With r2SCAN+rVV10, we obtain for Ca2IrGa (No. 160) an imaginary part of the interband dielectric function at 0.5 eV of 76, an imaginary part of the interband dielectric function at 0.75 eV of 44, an imaginary part of the interband dielectric function at 1 eV of 15, an imaginary part of the interband dielectric function at 1.25 eV of 7.0, an imaginary part of the interband dielectric function at 1.5 eV of 6.4 and an imaginary part of the interband dielectric function at 2 eV of 13.

Calculations on CaLa5Zn4 (P4/mmm) with r²SCAN yield a shear modulus of 19.9 GPa, an elastic modulus of 50.4 GPa, a Poisson's ratio (μ) of 0.27, a volumetric mass density of 5.63 g/cm3, a K of 35.3 GPa and a universal anisotropy factor A_U of 1.0.

Calculations on WCu3Al2 (No. 194) with WC yield a calculated E_g of 0.00 eV.

With GGA-PBEsol, we obtain for In4AsPSb2 (No. 8) ([010], [100] shear strain component = +1.2%) (remark: without LO-TO splitting) a highest phonon wavenumber at q = 0 (without LO–TO splitting) of 299 cm⁻¹.